{"compound": "GdTa3O9", "space_group": "P21/m", "method": "DFT-r2SCAN", "unit cell volume (Z = 2) [Å³]": 326.8, "volume per atom [Å³]": 12.57}
{"compound": "rutile SnO2", "space_group": "P4_2/mnm", "method": "PBE+D3(BJ)", "cell volume [Å³]": 74.46, "number of formula units Z": 2}
{"compound": "LiLu2CH3", "space_group": "P6_3/mmc", "method": "DFT-r2SCAN", "unit cell volume [Å³]": 168.7, "number of atoms in the cell": 14, "volume per atom [Å³]": 12.05}
{"compound": "W2SSe3", "space_group": "Pmn21", "method": "r2SCAN+D3(BJ)", "unit cell volume (12 atoms) [Å³]": 238.8}
{"compound": "Ba2Pd2TeSe", "space_group": "C2/m", "method": "DFT-HSE06", "cell volume [Å³]": 658.6, "number of atoms in the cell": 24}
{"compound": "Mn3ZnN", "space_group": "P21/m", "method": "DFT-r2SCAN", "unit cell volume [Å³]": 123.4, "number of atoms in the cell": 10}
{"compound": "HfTa2SiB4", "space_group": "P-6m2", "method": "DFT-PBEsol", "unit cell volume (8 atoms) [Å³]": 87.92}
{"compound": "Ba5Cu2Cr2O7Te2", "space_group": "I4/mmm", "method": "DFT-r2SCAN", "conventional cell volume [Å³]": 667.4, "number of formula units Z": 2}
{"compound": "InGaAsSb", "space_group": "P4mm", "method": "r2SCAN+SOC", "volume of the unit cell [Å³]": 103.9, "number of atoms in the cell": 4}
{"compound": "Ca3CrN4", "space_group": "Pmn2_1", "method": "DFT-PBE", "volume of the unit cell (Z = 2) [Å³]": 251.8, "volume per atom [Å³]": 15.74}
{"compound": "Y2Au2Ga", "space_group": "Cmmm", "method": "DFT-PBEsol", "volume of the unit cell (Z = 2) [Å³]": 215.7}
{"compound": "In2Al5As5P2", "space_group": "R3m", "method": "DFT-PBEsol", "cell volume V (hexagonal axes) [Å³]": 988.3, "number of atoms in the cell": 42}
{"compound": "LiYF4", "space_group": "I4_1/a", "method": "WC", "cell volume [Å³]": 287.5, "number of formula units Z": 4}
{"compound": "InAlPSb", "space_group": "Pmc21", "method": "PET-MAD-S 1.6 (machine-learned potential)", "volume of the unit cell [Å³]": 218.0, "number of formula units Z": 2, "volume per atom [Å³]": 27.25}
{"compound": "Mg2BeHgZn2Te6", "space_group": "C2", "method": "DFT-PBEsol", "unit cell volume (Z = 2) [Å³]": 707.7}
{"compound": "K5As2O4(N3)3", "space_group": "P1", "method": "r2SCAN+rVV10", "cell volume V [Å³]": 353.8, "number of atoms in the cell": 20}